Simulation summary

- RhBiAs (space group P21/c): r2SCAN meta-GGA interband ε2 (3 eV) 27, interband ε2 (5 eV) 9.2
- monoclinic Rb₆Pd₂O₅ (space group Cm): r2SCAN meta-GGA formation energy -0.98 eV/atom
- orthorhombic Nb₄PTe₄ (space group Pbam): r2SCAN+rVV10 field gradient Vzz (P) 7.19 ×10²¹ V/m², field gradient's asymmetry (P) 0.04
- trigonal BaGa₂H₂ (space group P3̄m1), (101̄1) surface plane, outermost layer H, subsurface Ga: r2SCAN meta-GGA surface energy 0.88 J/m2
- orthorhombic Mo₂IrPd (space group Pmm2): r2SCAN meta-GGA unscreened plasma energy of free electrons 5.49 eV, least unscreened plasma energy over polarisations 4.49 eV, lowest plasmon 10.80 eV, sunlight absorbed by an opaque piece 36 %, daylight through a 10 nm film 12 %, width of hyperbolic range 0.00 eV
- triclinic MnSb₂F₁₂ (space group P1̄): r2SCAN+U+rVV10 rms displacement at 298 K (Mn, a) 0.119 Å, rms displacement at 298 K (Mn, b) 0.113 Å, rms displacement at 298 K (Mn, c) 0.127 Å, rms displacement at 298 K (Sb, a) 0.110 Å, rms displacement at 298 K (Sb, b) 0.108 Å, rms displacement at 298 K (Sb, c) 0.111 Å
- zircon-type TbAsO₄: r2SCAN meta-GGA static dielectric constant 9.2
- TlNpBr6 (space group C2/m): r2SCAN+rVV10 shifted to the HSE06 gap refractive index at long wavelengths 2.16, electronic permittivity 4.68, refractive index at 589 nm 2.49, birefringence at long wavelengths 0.120, birefringence at 589 nm 0.302, onset of direct absorption at 1 per μm 2.22 eV
- triclinic BeAg₂PbTe₃Se (space group P1): PET-OMAD-S (machine-learned potential) formation energy -0.12 eV/atom
- GaAl7N8 (space group Cm), Er on Ga's site: r2SCAN with HSE06 band edges zero phonon line (electron capture at charge +1) 4.81 eV, relaxation energy (electron capture at charge +1) 0.62 eV, mean phonon energy (electron capture at charge +1) 70 meV, lower bound on the Huang Rhys factor (electron capture at charge +1) 8.9, classical barrier to nonradiative capture (electron capture at charge +1) 7.04 eV, emission peak if radiative (electron capture at charge +1) 4.19 eV
- Si(110) [Fd3̄m] with a KNdS₂(101̄1) [R3̄m] overlayer, lattice match 3: r2SCAN+rVV10 work of separation 1.04 J/m², shortest distance across 2.10 Å, interface dipole -2.14 eV
- tetragonal AgZn₂MnS₄ (space group I4̄2m): DFT (PBEsol) density of states within about 0.4 eV of the Fermi level 0.281 states/eV per atom, spin polarisation near the Fermi level 99.27 %, largest spin moment on one atom 3.544 μB
- tetragonal Ca₂Ir₄CdSi₃ (space group P4̄m2): r2SCAN meta-GGA density of states within about 0.2 eV of the Fermi level 0.304 states/eV per atom, shear modulus (Hill average) 48.89 GPa, Young's modulus (Hill average) 132.8 GPa, elastic constant C11 220.7 GPa, elastic constant C12 115.2 GPa, elastic constant C13 124.4 GPa
- MoRh2 (space group Cmcm): r2SCAN meta-GGA shear modulus 146 GPa, Young's modulus 376 GPa, Poisson ratio 0.29, density 11.8 g/cm³, hydrostatic bulk modulus 292 GPa, universal anisotropy index 0.06
- GaN(0001̄) contacted by TaIr₃: r2SCAN meta-GGA interface energy 1.82 J/m²
- orthorhombic TlTi₂F₇ (space group Cmmm): r2SCAN+U hole mass (along c) 11 m_e, hole mass (along b) 34 m_e
- NbCo2Zn (space group Fm-3m): r2SCAN meta-GGA absorption of a small sphere in water (400 to 700 nm) 8.2 μm²/μm³, absorption of a small sphere in water (700 to 1350 nm) 3.3 μm²/μm³
- Fe5CoPt2 (space group I4/mmm): r2SCAN meta-GGA plasma frequency 6.02 eV, rms Fermi velocity 5.54 ×10⁵ m/s, resistivity times mean free path 9.95 ×10⁻¹⁶ Ω m², lowest plasma frequency 5.82 eV, highest plasma frequency 6.41 eV, resistivity times mean free path along best axis 9.81 ×10⁻¹⁶ Ω m²
- trigonal Hg₄Se₃S (space group P3₂21): r2SCAN+rVV10 volume 25.6 Å³/atom
- tetragonal LaYAl₂O₆ (space group P4/mmm), 1 + 1 superlattice: r2SCAN meta-GGA (remark: doubtful) hole mass (harmonic mean over directions) 0.865 m_e
- YFeNiSi2 (space group I-4m2): r2SCAN meta-GGA shear modulus 81.5 GPa, Young's modulus 202 GPa, Poisson ratio 0.24, density 5.72 g/cm³, hydrostatic bulk modulus 128 GPa, universal anisotropy index 0.12
- rhombohedral Sc₄Au₃Ge (space group R3̄m): r2SCAN meta-GGA plasma frequency 3.56 eV, rms Fermi velocity 4.19 ×10⁵ m/s, resistivity times mean free path 18.7 ×10⁻¹⁶ Ω m², lowest plasma frequency 3.54 eV, highest plasma frequency 3.58 eV, resistivity times mean free path along best axis 18.5 ×10⁻¹⁶ Ω m²
- hexagonal Sc₂Ni₃Cu (space group P6₃/mmc): r2SCAN meta-GGA field gradient's asymmetry (Cu) 0.00, quadrupole coupling size (Cu) 19.2 MHz, highest NQR line (Cu) 9.62 MHz
- rhombohedral CaIn₂P₂ (space group R3̄m): r2SCAN+rVV10 elastic constant (C11) 125 GPa, elastic constant (C12) 30.1 GPa, elastic constant (C13) 33.4 GPa, elastic constant (C33) 116 GPa, elastic constant (C44) 34.5 GPa, elastic constant (C14) 11.9 GPa